{"compound": "rhombohedral Mn3CoNi2", "space_group": "R32, no. 155", "method": "r²SCAN", "bulk elastic modulus [GPa]": 136}
{"compound": "AgIn(SeO4)2", "space_group": "C2/m", "method": "r²SCAN", "bulk elastic modulus [GPa]": 40}
{"compound": "Ruddlesden–Popper Sr3V2O7", "method": "r2SCAN+U", "bulk elastic modulus [GPa]": 144}
{"compound": "tetragonal NiRhSn4", "space_group": "P4/mmm, no. 123", "method": "r²SCAN", "bulk elastic modulus [GPa]": 103}
{"compound": "tetragonal SrLa", "space_group": "P4/nmm, no. 129", "method": "PBEsol", "bulk elastic modulus [GPa]": 19}
{"compound": "BiVO4", "space_group": "C2", "method": "r²SCAN", "bulk elastic modulus [GPa]": 23, "measured": "BiVO4 (C2/c): bulk modulus 150 GPa"}
{"compound": "rhombohedral CeAg8Te6", "space_group": "R-3, no. 148", "method": "r2SCAN+rVV10", "bulk elastic modulus [GPa]": 36}
{"compound": "hafnium zirconate", "space_group": "P21/c, no. 14", "method": "r²SCAN", "bulk elastic modulus [GPa]": 233}
{"compound": "orthorhombic Ga5Sb2AsSe3", "space_group": "Pmm2, no. 25", "method": "PET-OMAD-S (machine-learned potential)", "bulk elastic modulus [GPa]": 34}
{"compound": "orthorhombic indium orthovanadate", "method": "vdW-DF3-opt2, Reuss's bound, as under hydrostatic pressure", "bulk elastic modulus [GPa]": 74, "measured": "bulk modulus 69 GPa (CrVO4-type)"}
{"compound": "trigonal Sr2Cu4AlSi", "space_group": "P-3m1, no. 164", "method": "r²SCAN", "bulk elastic modulus [GPa]": 64}
{"compound": "tetragonal ZnSc2GeN4", "space_group": "I-42m, no. 121", "system": "on the lattice of ZnIn2GeN4", "method": "MACE-MPA-0+D3(BJ) (machine-learned potential)", "bulk elastic modulus [GPa]": 108}
{"compound": "rhombohedral CrZrSe3", "space_group": "R-3, no. 148", "method": "r²SCAN", "bulk elastic modulus [GPa]": 72}
{"compound": "rhombohedral B7N5P2", "space_group": "R3m, no. 160", "method": "MACE-MPA-0 (machine-learned potential)", "bulk elastic modulus [GPa]": 302}
{"compound": "monoclinic Ag2ZnSnSe3Te", "space_group": "Cm, no. 8", "method": "MACE-MPA-0+D3(BJ) (machine-learned potential)", "bulk elastic modulus [GPa]": 48}
{"compound": "monoclinic K3CaHP2O8", "space_group": "C2/m, no. 12", "method": "r²SCAN", "bulk elastic modulus [GPa]": 58}
{"compound": "tetragonal cerium monosilicide", "space_group": "I41/amd, no. 141", "method": "r²SCAN", "bulk elastic modulus [GPa]": 64}
{"compound": "SrAg2Au3", "space_group": "P6/mmm", "method": "r²SCAN", "bulk elastic modulus [GPa]": 92}
{"compound": "orthorhombic Mg3Rh2Cu", "space_group": "Cmmm, no. 65", "method": "r²SCAN", "bulk elastic modulus [GPa]": 111}
{"compound": "tetragonal Sc4AsP2Se", "space_group": "P4/mmm, no. 123", "method": "MACE-MPA-0 (machine-learned potential)", "bulk elastic modulus [GPa]": 93}
{"compound": "tetragonal Sr5Zn2Sn", "space_group": "I4/mcm, no. 140", "method": "r²SCAN", "bulk elastic modulus [GPa]": 25}
{"compound": "triclinic iron(III) arsenate", "space_group": "P-1, no. 2", "method": "r2SCAN+U", "bulk elastic modulus [GPa]": 37}
{"compound": "tetragonal CaSc2Pt3", "space_group": "P4/mmm, no. 123", "method": "PBEsol", "bulk elastic modulus [GPa]": 112}
{"compound": "CaCu4P2", "space_group": "P42/mnm", "method": "r2SCAN+rVV10", "bulk elastic modulus [GPa]": 120}
{"compound": "rhombohedral dititanium carbide", "space_group": "R-3m, no. 166", "method": "r²SCAN", "bulk elastic modulus [GPa]": 144}
{"compound": "tetragonal MgHf2In", "space_group": "P4/mmm, no. 123", "method": "r²SCAN", "bulk elastic modulus [GPa]": 92}
{"compound": "orthorhombic K2AuP", "space_group": "Cmcm, no. 63", "method": "r2SCAN+rVV10", "bulk elastic modulus [GPa]": 28}
{"compound": "monoclinic Cu2NiSiO5", "space_group": "C2/m, no. 12", "method": "r2SCAN+U", "bulk elastic modulus [GPa]": 132}
{"compound": "monoclinic Y2Ni2Cu3", "space_group": "C2/m, no. 12", "method": "r²SCAN", "bulk elastic modulus [GPa]": 105}
{"compound": "YbCo2Al9", "space_group": "P6/mmm", "method": "r²SCAN", "bulk elastic modulus [GPa]": 94}
{"compound": "CuCrMo2O8", "space_group": "P-1", "method": "r2SCAN+U", "bulk elastic modulus [GPa]": 21}
{"compound": "monoclinic Hf5MoN6", "space_group": "C2/m, no. 12", "method": "r²SCAN", "bulk elastic modulus [GPa]": 284}